Simulation summary

Within DFT (r2SCAN), a small electron polaron in LiMg4Os2H13 (P63/mmc, #194) (remark: no self-trapped carrier was found) is found to have an energy gain of the trapped state over the delocalized state of 0.00 eV.
Y4BiAs3 (P63/mmc, #194) was studied in r2SCAN+rVV10, where its mean imaginary part of the interband dielectric function from 800 to 2500 nm equals 10.
Within hybrid DFT (HSE06), CuGaTeS (Cc) is found to have a theoretical energy band gap of 1.7 eV.
HfP2Se6 (Fdd2, #43) was studied in r2SCAN+rVV10, where its average partial charge on hafnium by Bader partitioning equals 2.08 e, its average partial charge on phosphorus by Bader partitioning equals 0.42 e and its average partial charge on selenium by Bader partitioning equals -0.49 e.
Within DFT-PBEsol, Tl2CaMn2Te4 (C2/m, #12) is found to have a reciprocal of the direction-averaged inverse hole effective mass of 0.600 m0 and a largest single-site spin moment (m_max) of 3.826 μ_B.
ZrAuGaAl (Pmmm, #47) was studied in DFT (r2SCAN), where its N_4d(E_F) of Zr in states/(eV·Zr atom) equals 0.87, its N_5d(E_F) of Au in states/(eV·Au atom) equals 0.15, its N_4s(E_F) of Ga in states/(eV·Ga atom) equals 0.025, its N_4p(E_F) of Ga in states/(eV·Ga atom) equals 0.17 and its N_3p(E_F) of Al in states/(eV·Al atom) equals 0.18.
A neutral palladium-on-nickel antisite in PdNiGe (P4/nmm, #129) (cell size N_atoms = 24) was studied in DFT (r2SCAN), where its mean density of states in a window of roughly ±0.4 eV centred on E_F equals 0.204 states/eV per atom.
Zn vacancy in ZnO (P63mc) (site 2b at 1/3 2/3 0.83) was studied in r2SCAN with HSE06 band edges (remark: further charges may be stable), where its number of unpaired electrons (q = +2) equals 0.00, its number of unpaired electrons (q = -1) equals 1 and its number of unpaired electrons (q = -2) equals 0.00.